First-principles data

| formula | space group | theory | remark | net magnetic moment [μB/formula unit] |
|---|---|---|---|---|
| Al14Au9Sm2 | I4/mmm | r²SCAN | 4f moments left out | 0.00 |
| AgCo | Cmmm | GGA-PBEsol | another spin order may be lower | 1.67 |
| Y5GeSe5 | C2/m | r²SCAN+rVV10 | - | 0.00 |
| C15 V2Ta | - | AM05 | - | 0.00 |
| Ni2TiCoN | P4/mmm | GGA-PBEsol | doubtful; another spin order may be lower | 0.60 |
| CoCu3 | Cmmm | LDA | another spin order may be lower | 1.26 |
| Ca3Si2B15 | Cmmm | r²SCAN | - | 0.00 |
| W2Ta2Sc3CsO16 | C2/c | HSE06 | - | 0.00 |
| Co2Gd2Ba4O11 | Cm | r²SCAN | - | 4.00 |
| TlCa2N | Cmcm | r²SCAN+rVV10 | - | 0.00 |
| TlNiS | P21/c | r²SCAN+rVV10 | - | 0.00 |
| Tl2PtI6 | P21/c | GGA-PBE | - | 0.00 |
| Rb2NiF4 | I4/mmm | r²SCAN | - | 0.00 |
| UNi3O6 | I4/mmm | r²SCAN+U | - | 0.00 |
| Al4Fe5Si | P4/mmm | r²SCAN | - | 2.69 |
| EuCa3N2I2 | Pm | r²SCAN | - | 7.00 |